- SnWMoS6 [#8]: r2SCAN+D3(BJ) volume of the conventional unit cell 353.7 Å³, number of formula units Z 2
- NaLaTi2O6 [#123]: DFT (PBE) volume of the conventional unit cell (Z = 1) 119.2 Å³
- Zn7Al [#139]: DFT (PBEsol) volume of the conventional unit cell (16 atoms) 231.1 Å³, volume per atom 14.45 Å³
- HfZrSe3Te3 [#6]: PBE+D3(BJ) volume of the conventional unit cell 206.3 Å³, number of formula units Z 1
- Mn2WO7 [#14]: r2SCAN+U+rVV10 volume of the conventional unit cell 398.0 Å³, number of atoms in the cell 40, volume per atom 9.950 Å³
- SiGe2N4 [Imma]: DFT-LDA volume of the conventional unit cell 254.5 Å³, number of formula units Z 4
- CuInSn3S8 [#160]: r2SCAN+rVV10 volume of the conventional unit cell (hexagonal axes) 849.8 Å³, number of formula units Z 3, volume per atom 21.79 Å³
- Ti3WC2N2 [#166]: N12 volume of the conventional unit cell (hexagonal axes, Z = 3) 228.6 Å³
- CuZr4Se4S4 [#216]: DFT (r2SCAN) volume of the conventional unit cell (52 atoms) 1177 Å³
- ScAu4 [#87]: BEEF-vdW volume of the conventional unit cell (Z = 2) 186.5 Å³, volume per atom 18.65 Å³
- Pt4ZnGa4Si3 [#160]: DFT (r2SCAN) volume of the conventional unit cell (hexagonal axes, Z = 3) 601.9 Å³, volume per atom 16.72 Å³
- CaFeSbBr7 [P-1]: r2SCAN+rVV10 volume of the conventional unit cell (Z = 2) 632.8 Å³, volume per atom 31.64 Å³
- monoclinic Ga2Se3: DFT (PBE) volume of the conventional unit cell (20 atoms) 525.0 Å³
- Cs4PtSn9 [#107]: r2SCAN+rVV10 volume of the conventional unit cell (Z = 2) 1216 Å³
- Se2I2BrCl [P1]: r2SCAN+D3(BJ) volume of the conventional unit cell (6 atoms) 222.3 Å³
- GdSeF [#129]: DFT (r2SCAN) volume of the conventional unit cell (6 atoms) 109.9 Å³, volume per atom 18.31 Å³
- Sn3Cd2SeTe4 [#160]: PET-MAD-S 1.6 (machine-learned potential) volume of the conventional unit cell (hexagonal axes, 30 atoms) 890.2 Å³
- Sr2TaTiO6 [#225]: DFT (PBEsol) volume of the conventional unit cell (40 atoms) 498.1 Å³
- Tm2Rh3Al9 [#63]: DFT (r2SCAN) volume of the conventional unit cell 911.7 Å³, number of atoms in the cell 56, volume per atom 16.28 Å³
- Sc3Fe2CoGe3 [#62]: DFT (r2SCAN) volume of the conventional unit cell 581.0 Å³, number of atoms in the cell 36, volume per atom 16.14 Å³
- TaNbSi2N6 [#15]: DFT (r2SCAN) volume of the conventional unit cell (40 atoms) 427.2 Å³
- Td-WTe2: PBE+D3(BJ) volume of the conventional unit cell (Z = 4) 296.6 Å³, volume per atom 24.72 Å³
- AgAl7 [#65]: DFT (r2SCAN) volume of the conventional unit cell 258.1 Å³, number of atoms in the cell 16
- Ba2SrWO6 [#146]: DFT (r2SCAN) volume of the conventional unit cell (hexagonal axes) 504.3 Å³, number of atoms in the cell 30
- GeSb4S7 [#164]: HSE06+D3 volume of the conventional unit cell 267.8 Å³, number of formula units Z 1
- PbZnBr2I2 [#12]: rVV10 volume of the conventional unit cell (Z = 2) 408.3 Å³, volume per atom 34.02 Å³
- V4CrIr [#65]: DFT (r2SCAN) volume of the conventional unit cell (Z = 2) 156.4 Å³
- C14 YOs2 [P63/mmc]: DFT (PBE) volume of the conventional unit cell (12 atoms) 217.2 Å³
- Ni3CdP [#221]: DFT (PBEsol) volume of the conventional unit cell (5 atoms) 70.44 Å³
- TiTaCu2Ge4 [P4mm]: PET-OMat-S (machine-learned potential) volume of the conventional unit cell 122.1 Å³, number of formula units Z 1
- TlFe3Te3 [#11]: r2SCAN+rVV10 volume of the conventional unit cell (Z = 2) 329.4 Å³
- Cr4SiS8 [F-43m]: DFT (r2SCAN) volume of the conventional unit cell 959.4 Å³, number of atoms in the cell 52